Simulation summary

r2SCAN meta-GGA gives Nb3Co8Pt (space group P3m1) a magnetic moment of 13.77 μB/formula unit.
r2SCAN meta-GGA predicts that Na2Cd3SnO6 (space group P3112) has a magnetic moment of 0.00 μB/formula unit.
r2SCAN meta-GGA predicts that Ni2BeGa (space group P4/mmm) has a magnetic moment of 0.00 μB/formula unit.
r2SCAN meta-GGA predicts that TlNiGaF6 (space group P-31c) has a magnetic moment of 0.00 μB/formula unit.
r2SCAN meta-GGA gives Cs2BeTiS4 (space group Fddd) a magnetic moment of 0.00 μB/formula unit.
r2SCAN meta-GGA gives A15 Nb3Ge a magnetic moment of 0.51 μB/formula unit.
PBE+U predicts that Mn2FeVO6 (space group P-1) has a magnetic moment of 0.00 μB/formula unit.
r2SCAN meta-GGA gives AuCu3-type ScIn3 (space group Pm-3m) a magnetic moment of 0.00 μB/formula unit.
PBE+U predicts that Cs4Mg3MnF12 (space group R-3m) (remark: another spin order may be lower) has a magnetic moment of 5.0 μB/formula unit.
HSE06 hybrid DFT gives BaCd15O16 (space group Im-3m) a magnetic moment of 0.00 μB/formula unit.
r2SCAN meta-GGA gives TiWB2 (space group Amm2) a magnetic moment of 0.00 μB/formula unit.
r2SCAN meta-GGA gives L-Mg2NF a magnetic moment of 0.00 μB/formula unit.
PBE+U predicts that Li3CrB2O6 (space group P21/c) (remark: another spin order may be lower) has a magnetic moment of 3.0 μB/formula unit.
r2SCAN meta-GGA gives KY5Ag4O10 (space group R-3m) a magnetic moment of 0.00 μB/formula unit.
DFT (PBE) predicts that orthorhombic SrIrO3 has a magnetic moment of 0.23 μB/formula unit.
r2SCAN+rVV10 gives HfZr3OCl4 (space group R3m) a magnetic moment of 0.00 μB/formula unit.
vdW-DF-C09 predicts that Sc2CrN3 (space group I4/mmm) (remark: not the ground state) has a magnetic moment of 2.76 μB/formula unit.
DFT (PBEsol) predicts that CaNi12Ge3As4 (space group P-6) has a magnetic moment of 0.00 μB/formula unit.
r2SCAN+U+rVV10 gives SrVI4 (space group C2/m) a magnetic moment of 3.0 μB/formula unit.
DFT (PBE) gives LiNiGe (space group Pnma) a magnetic moment of 0.00 μB/formula unit.
r2SCAN+rVV10 gives CO2 (space group Cmce) a magnetic moment of 0.00 μB/formula unit.
vdW-DF-cx predicts that RbAuS (space group Cmcm) has a magnetic moment of 0.00 μB/formula unit.
r2SCAN+U predicts that Sr7Cu8MgO16 (space group I-4m2) has a magnetic moment of 0.00 μB/formula unit.
r2SCAN+U gives Ba2Cu2CrF12 (space group P-1) a magnetic moment of 0.00 μB/formula unit.
r2SCAN meta-GGA gives Y2ZnS (space group Cmcm) a magnetic moment of 0.00 μB/formula unit.
r2SCAN meta-GGA predicts that U4CN3 (space group R-3m) (remark: the magnetic order is undecided) has a magnetic moment of 0.00 μB/formula unit.
r2SCAN meta-GGA predicts that Co3ZnN (space group Pm-3m) has a magnetic moment of 3.56 μB/formula unit.
r2SCAN+U gives Ni2MoO4 (space group Fd-3m) a magnetic moment of 2.00 μB/formula unit.
r2SCAN+rVV10 gives As2Te3 (space group Pnn2) a magnetic moment of 0.00 μB/formula unit.
r2SCAN+U predicts that GdCuO3 (space group R-3c) has a magnetic moment of 0.00 μB/formula unit.
DFT (PBE) predicts that ScFe4Ag2In2 (space group P63/mmc) has a magnetic moment of 0.00 μB/formula unit.
r2SCAN meta-GGA gives OsBe2 (space group Pnma) a magnetic moment of 0.00 μB/formula unit.